Computed values

Formula & Symmetry & Method & Remark & Result \\
\hline
CsCeZn$_{2}$Br$_{8}$ & R$\bar{3}$ & r2SCAN+U & - & conventional cell volume (hexagonal axes, Z = 3) 1246 Å³; volume per atom 34.62 Å³ \\
Nb2MoZn6 & Cmmm & DFT (r2SCAN) & - & conventional cell volume (Z = 4) 538.9 Å³ \\
Ba$_{4}$RhCu$_{2}$Zn & P$\bar{6}$m2 & r2SCAN+rVV10 & - & conventional cell volume 284.8 Å³; number of atoms in the cell 8; volume per atom 35.60 Å³ \\
ThHTeBr & R3m & r2SCAN+rVV10 & - & conventional cell volume (hexagonal axes) 316.2 Å³; number of formula units Z 3; volume per atom 26.35 Å³ \\
MgTiO3 & P4mm & MACE-MPA-0 (machine-learned potential) & - & conventional cell volume 65.62 Å³; number of atoms in the cell 5 \\
Ba$_{2}$InBi$_{5}$ & I4mm & DFT (PBEsol) & - & conventional cell volume (16 atoms) 516.7 Å³ \\
CsBi$_{6}$Hf$_{15}$N$_{12}$ & P$\bar{3}$1m & DFT (r2SCAN) & - & conventional cell volume 610.3 Å³; number of atoms in the cell 34 \\
MnOCl & P21/m & r2SCAN+rVV10 & - & conventional cell volume 98.28 Å³; number of atoms in the cell 6; volume per atom 16.38 Å³ \\
WMo$_{3}$Se$_{8}$ & P$\bar{6}$m2 & GFN1-xTB (tight binding) & doubtful: it relaxed to a cell whose proportions differ from the given one's by over 8% & conventional cell volume 236.9 Å³; number of atoms in the cell 12 \\
TlSe-type TlInSe$_{2}$ & - & DFT (LDA) & - & conventional cell volume 414.2 Å³; number of atoms in the cell 16 \\
tetragonal PbTiO3 & P4mm & PET-OMat-S (machine-learned potential) & doubtful: it relaxed to a cell whose proportions differ from the given one's by over 8% & conventional cell volume (5 atoms) 70.18 Å³ \\
ErNiSi$_{4}$ & Pbam & DFT (PBE) & - & conventional cell volume (Z = 4) 418.6 Å³ \\
FePtPd3Mn3 & Pmm2 & DFT (r2SCAN) & not the ground state & conventional cell volume (8 atoms) 118.0 Å³ \\
Na & P63/mmc & DFT (PBEsol) & - & conventional cell volume 72.65 Å³; number of atoms in the cell 2; volume per atom 36.33 Å³ \\
Li2Sb & F-43m & DFT (r2SCAN) & - & conventional cell volume 247.7 Å³; number of atoms in the cell 12 \\
AlPS & Pnma & DFT (r2SCAN) & - & conventional cell volume (Z = 4) 257.9 Å³ \\